According to r2SCAN+U, Ag2NiPdO4 [P2/m] has a net magnetization of 0.00 Bohr magnetons per atom. According to LDA, tetragonal Ir-Co-Ni compound IrCo₂Ni₂ [P4/n] has a net magnetization of 0.75 Bohr magnetons per atom. At the r2SCAN+rVV10 level, rhombohedral manganese platinum bromide (MnPtBr₆) [R3̄] shows a net magnetization of 0.00 Bohr magnetons per atom. According to r²SCAN, tetragonal Ta-Fe-Ru compound Ta₆FeRu [I4/mmm] has a net magnetization of 0.00 Bohr magnetons per atom. At the r²SCAN level, Ti3Al7 [Cmmm] shows a net magnetization of 0.00 Bohr magnetons per atom. At the r2SCAN+U level, VSb3(PO4)6 [R3] shows a net magnetization of 0.06 Bohr magnetons per atom. According to r²SCAN, hexagonal Y-Sc compound YSc₃ [P6̄m2] has a net magnetization of 0.68 Bohr magnetons per atom. According to PBEsol+U, tetragonal Cs₂MoOBr₅ [I4mm] ((001) biaxial strain, ε∥ = +3%, ε⊥ = 0) has a net magnetization of 0.11 Bohr magnetons per atom. At the r²SCAN level, tetragonal Ba-Sc-Mg-Ir compound Ba₂Sc₈Mg₃Ir₅ [I4/mmm] shows a net magnetization of 0.00 Bohr magnetons per atom. According to PBEsol0, triclinic indium iron fluoride (InFeF₆) [P1̄] (-1% uniaxial strain parallel to [112̄0]) has a net magnetization of 0.00 Bohr magnetons per atom. At the r²SCAN level, trigonal LiTi₂CO₂ [P3̄m1] shows a net magnetization of 0.00 Bohr magnetons per atom. At the r²SCAN level, tetragonal yttrium vanadium ruthenium silicide (Y₂VRu₅Si₂) [P4/mbm] shows a net magnetization of 0.00 Bohr magnetons per atom. At the HSE06 level, monoclinic Ca₃UO₄(CO₃)₂ [C2/c] shows a net magnetization of 0.00 Bohr magnetons per atom. According to rMS-RPBEl, orthorhombic Co-Ni compound CoNi₅ [Cmmm] has a net magnetization of 0.86 Bohr magnetons per atom. According to r2SCAN+U+rVV10, RbTl2VCl5 [Immm] has a net magnetization of 0.00 Bohr magnetons per atom. At the PBEsol+SOC level, TiAu2In [P4/mmm] shows a net magnetization of 0.20 Bohr magnetons per atom. According to r²SCAN, monoclinic Mn-Fe-Ga compound MnFe₃Ga [P2₁/m] has a net magnetization of 2.22 Bohr magnetons per atom. According to r²SCAN, Mn3Fe6Ni4Pd2 [P-1] (on the lattice of Mn3Fe6Co2Ni4) has a net magnetization of 2.05 Bohr magnetons per atom. According to r2SCAN+U+rVV10, monoclinic V₃WO₄(PO₄)₄ [P2] has a net magnetization of 0.04 Bohr magnetons per atom. At the r²SCAN level, GdZnGe [P63/mmc] shows a net magnetization of 0.00 Bohr magnetons per atom. According to r²SCAN, Ni2CrS4 [Cm] has a net magnetization of 0.30 Bohr magnetons per atom. According to r²SCAN, monoclinic Ti-Ni-Pd compound Ti₆NiPd₅ [C2/m] has a net magnetization of 0.00 Bohr magnetons per atom. At the r2SCAN+rVV10 level, monoclinic PaAt₄ [C2/m] shows a net magnetization of 0.00 Bohr magnetons per atom. At the r2SCAN+rVV10 level, triclinic Si₂Bi₂Se [P1̄] shows a net magnetization of 0.00 Bohr magnetons per atom.